First-principles data

- SrCd2Bi2 in P-3m1: LDA volume of the conventional unit cell (5 atoms) 151.3 Å³
- zinc-blende CdS in F-43m: LDA volume of the conventional unit cell 193.7 Å³, number of atoms in the cell 8, volume per atom 24.21 Å³
- AgAu₆In in No. 187: GGA-PBEsol volume of the conventional unit cell (Z = 1) 138.8 Å³
- O₄SiSn in No. 31: rigid-ion Morse (force field) volume of the conventional unit cell 121.5 Å³, number of formula units Z 2
- InAl3O6 in Cm: MACE-MPA-0 (machine-learned potential) volume of the conventional unit cell (20 atoms) 217.6 Å³
- wurtzite CuI: GFN1-xTB (tight binding) volume of the conventional unit cell (Z = 2) 118.9 Å³
- Y2CoNiB2N2 in P-4m2: r²SCAN volume of the conventional unit cell 89.94 Å³, number of formula units Z 1, volume per atom 11.24 Å³
- GeO₈Ti₃ in No. 115: r2SCAN+U volume of the conventional unit cell (12 atoms) 135.0 Å³, volume per atom 11.25 Å³
- alpha-BiNbO₄: PBE0 volume of the conventional unit cell 335.3 Å³, number of formula units Z 4
- F₄InSc in No. 15: PET-MAD-S 1.6 (machine-learned potential) volume of the conventional unit cell 388.6 Å³, number of atoms in the cell 24
- MoO₁₂ReW₂ in No. 99: MACE-MPA-0 (machine-learned potential) volume of the conventional unit cell 228.3 Å³, number of formula units Z 1, volume per atom 14.27 Å³
- KBrF6 in R-3m: r²SCAN volume of the conventional unit cell (hexagonal axes, 24 atoms) 362.6 Å³
- MgO in No. 87: BLYP volume of the conventional unit cell 241.2 Å³, number of atoms in the cell 16
- La₂PtZn in No. 11: r²SCAN volume of the conventional unit cell (Z = 2) 211.0 Å³
- CeO₆PaSr₂ in No. 14: r²SCAN volume of the conventional unit cell 327.2 Å³, number of formula units Z 2, volume per atom 16.36 Å³
- Co₂Gd₃Zn in No. 123: HISS volume of the conventional unit cell 135.6 Å³, number of formula units Z 1
- Cu₂InMnSe₄ in No. 121: GGA-PBEsol volume of the conventional unit cell (Z = 2) 361.2 Å³
- Ag₂CdSiTe₄ in No. 121: HSE06+D3 volume of the conventional unit cell (Z = 2) 479.0 Å³
- C₁₀H₆Te₂ in No. 2: rVV10 volume of the conventional unit cell 453.2 Å³, number of atoms in the cell 36
- CsRbSe in F-43m: GGA-PBEsol volume of the conventional unit cell (12 atoms) 540.9 Å³
- Ag₃Cu₄ in No. 166: MACE-MPA-0 (machine-learned potential) volume of the conventional unit cell (hexagonal axes, 21 atoms) 311.1 Å³
- FeHf₅Zn₄ in No. 123: SevenNet-l3i5 (machine-learned potential) (remark: doubtful: it relaxed to a cell whose proportions differ from the given one's by over 8%) volume of the conventional unit cell (10 atoms) 175.6 Å³
- Br₂ClCs₃ in No. 164: HSE volume of the conventional unit cell 285.4 Å³, number of atoms in the cell 6
- AsLu₁₂PS₈ in No. 38: HSE volume of the conventional unit cell 907.6 Å³, number of formula units Z 2
- CdKO₂Rb in No. 107: HSE volume of the conventional unit cell 235.8 Å³, number of formula units Z 2
- CuGa₃Sc₂ in No. 156: HSE volume of the conventional unit cell (6 atoms) 104.5 Å³
- GeSi₂ in No. 44: GFN1-xTB (tight binding) volume of the conventional unit cell 272.9 Å³, number of atoms in the cell 12
- BaNaO₆TaZr in No. 216: GGA-PBEsol volume of the conventional unit cell (40 atoms) 539.6 Å³
- FeIr2Mg3 in P4/mmm: r²SCAN (remark: not the ground state) volume of the conventional unit cell 90.88 Å³, number of atoms in the cell 6
- AgAl₆CuTi₄ in No. 12: r2SCAN+rVV10 volume of the conventional unit cell (24 atoms) 370.9 Å³, volume per atom 15.45 Å³
- AgMo in No. 166: MACE-MPA-0 (machine-learned potential) volume of the conventional unit cell (hexagonal axes, Z = 3) 98.74 Å³
- calcite-type FeBO3 in R-3c: r2SCAN+U volume of the conventional unit cell (hexagonal axes) 270.3 Å³, number of atoms in the cell 30